orthorhombic Al₄S₄TeSe (space group Imm2)
functional: MACE-MPA-0+D3(BJ) (machine-learned potential)
conventional cell volume: 480.2 Å³
number of atoms in the cell: 20
volume per atom: 24.01 Å³

tetragonal BaIr₂B₂ (space group I4/mmm)
functional: r2SCAN
unit-cell volume: 177.7 Å³
number of formula units Z: 2

trigonal RbCd₄S₄Br (space group P3m1)
functional: r2SCAN
cell volume V: 276.0 Å³
number of atoms in the cell: 10

trigonal MgCdSSe (space group P3m1)
functional: PET-MAD-S 1.6+D3(BJ) (machine-learned potential)
cell volume: 203.0 Å³
number of atoms in the cell: 8

orthorhombic BaSrZr₂SeS₅ (space group Pmc2₁)
functional: r²SCANh
unit-cell volume: 498.4 Å³
number of formula units Z: 2
volume per atom: 24.92 Å³

TaNb5P6 (space group Cm)
functional: LDA
unit cell volume (Z = 2): 368.5 Å³

orthorhombic SiO(NO₃)₂ (space group Fmmm)
functional: r²SCAN+rVV10
cell volume V (Z = 4): 588.8 Å³

hexagonal Cu₃Ge (space group P6₃/mmc)
functional: PBEsol
volume of the conventional unit cell (8 atoms): 97.82 Å³

cubic Li₄Sn (space group P2₁3)
functional: r²SCAN+rVV10
cell volume: 376.2 Å³
number of formula units Z: 4
volume per atom: 18.81 Å³

trigonal Ta₂MoS₂Se₄ (space group P3m1)
functional: r²SCAN+D3(BJ)
conventional cell volume (9 atoms): 191.4 Å³
volume per atom: 21.27 Å³

cubic ScIn₃O₆ (space group Ia3̄)
functional: HSE06
unit cell volume (Z = 8): 1022 Å³

cubic Cs₃Sb
functional: PET-OMAD-S (machine-learned potential)
unit cell volume: 733.1 Å³
number of formula units Z: 4

orthorhombic SrCaPb (space group Pnma)
functional: r²SCAN+rVV10
volume of the conventional unit cell (12 atoms): 421.6 Å³

ScTl3C3 (space group P63/mmc)
functional: PBE
unit cell volume: 247.1 Å³
number of formula units Z: 2

orthorhombic Si₃GeSn₂ (space group Imm2)
functional: r2SCAN
unit-cell volume: 299.4 Å³
number of atoms in the cell: 12

monoclinic CsHTe (space group P2₁/m)
functional: PBEsol
unit-cell volume (6 atoms): 225.4 Å³

In2TeSe (space group R3m)
functional: r²SCAN+rVV10
volume of the unit cell (hexagonal axes, 12 atoms): 391.0 Å³
volume per atom: 32.58 Å³

SrBrI (space group C2/m)
functional: r²SCAN+rVV10
cell volume V: 495.3 Å³
number of formula units Z: 4
volume per atom: 41.27 Å³

chalcopyrite AgAlTe₂
functional: B3LYP
cell volume (16 atoms): 518.7 Å³

monoclinic Cu₄SnGeTe₆ (space group Cm)
functional: r2SCAN
cell volume V: 666.1 Å³
number of formula units Z: 2

trigonal TiV₃C₂ (space group P3m1)
functional: LDA
volume of the conventional unit cell: 64.80 Å³
number of formula units Z: 1

orthorhombic ZnSiO₃ (space group Amm2)
functional: HSE06
unit cell volume: 130.7 Å³
number of formula units Z: 2

trigonal NbSnSe₄ (space group P3̄m1)
functional: PBE+D3(BJ)
conventional cell volume: 138.8 Å³
number of formula units Z: 1

hexagonal K₂CuNbO₄ (space group P6̄m2)
functional: MACE-MPA-0 (machine-learned potential)
unit cell volume: 130.3 Å³
number of formula units Z: 1